DFT results

[r2SCAN] Ag2Cs3I (#123): unit cell volume (6 atoms) = 275.7 Å³
[PBEsol] CsPS3 (#71): volume of the unit cell (20 atoms) = 597.0 Å³, volume per atom = 29.85 Å³
[HSE06] Zr3Si3N8 (#166): unit cell volume (hexagonal axes) = 453.4 Å³, number of atoms in the cell = 42, volume per atom = 10.80 Å³
[HSE06+D3] ruthenium tetroxide (#15): unit-cell volume (20 atoms) = 327.6 Å³
[r2SCAN] rock salt PaAs: cell volume (8 atoms) = 193.3 Å³
[PBEsol] WV4C4O (#166): unit cell volume (hexagonal axes) = 275.1 Å³, number of formula units Z = 3
[PET-OMAD-S+D3(BJ) (machine-learned potential)] Ga2AgLiSe4 (#121): unit cell volume (16 atoms) = 360.7 Å³
[r2SCAN] PtBaP (#187): volume of the unit cell = 72.73 Å³, number of atoms in the cell = 3, volume per atom = 24.24 Å³
[PET-OMAD-S (machine-learned potential)] Sn3Si (#115): unit cell volume = 122.6 Å³, number of atoms in the cell = 4
[r2SCAN] KCaF3 (Pm-3m): cell volume (Z = 1) = 86.70 Å³
[PBEsol] TiZr5HfSc (#38): unit cell volume = 346.8 Å³, number of atoms in the cell = 16, volume per atom = 21.68 Å³
[HSE06] PdTlF3 (#221): unit cell volume = 81.55 Å³, number of formula units Z = 1
[r2SCAN] YbSrO2 (#166): cell volume V (hexagonal axes, Z = 3) = 182.8 Å³
[PBEsol] Al2NiPt (#119): cell volume V = 105.2 Å³, number of formula units Z = 2
[HSE06] delta-Al3Pd2: unit cell volume = 79.41 Å³, number of atoms in the cell = 5
[PBEsol] GaIn5P6 (#5): cell volume V (Z = 2) = 586.2 Å³
[SevenNet-l3i5 (machine-learned potential)] Ni2TiZrGe4 (#99): unit cell volume = 121.9 Å³, number of atoms in the cell = 8
[r2SCAN] InCd4Sr5 (#123): volume of the conventional unit cell = 330.7 Å³, number of atoms in the cell = 10
[MACE-MPA-0 (machine-learned potential)] Si8Ge3C5 (#119): unit-cell volume (32 atoms) = 445.7 Å³
[PBEsol] VAu (P4/nmm): volume of the unit cell (4 atoms) = 60.16 Å³
[r2SCAN] Cu5S3 (P63/mmc): volume of the conventional unit cell (Z = 2) = 264.6 Å³
[r2SCAN] HfCoBi2O6 (#14): volume of the conventional unit cell = 258.6 Å³, number of atoms in the cell = 20, volume per atom = 12.93 Å³
[optB86b-vdW] YSI (Pmmn): cell volume V (Z = 2) = 201.1 Å³
[PET-MAD-S 1.6 (machine-learned potential)] LiPbAs (P42/mmc): unit-cell volume = 168.4 Å³, number of atoms in the cell = 6
[r2SCAN] RbSb2F7 (#12): unit cell volume (20 atoms) = 353.4 Å³
[PBE+D3(BJ)] WNbS3Te (P-6m2): unit cell volume (12 atoms) = 231.7 Å³
[r2SCAN] BaCu2SeS (I4mm): conventional cell volume = 203.0 Å³, number of atoms in the cell = 10
[PBEsol] NaLaZr2O6 (Amm2): cell volume V (Z = 2) = 277.8 Å³
[PET-MAD-S 1.6 (machine-learned potential)] MoRh2Zn (P4/mmm): unit-cell volume (Z = 1) = 55.85 Å³
[r2SCAN] RbTlGeO2S (P-1): unit cell volume = 277.9 Å³, number of atoms in the cell = 12
[PBEsol] L21 InPd2Zr: unit cell volume (Z = 4) = 278.9 Å³
[PBEsol] In2CaBa2Sb4 (#12): volume of the conventional unit cell (Z = 2) = 573.5 Å³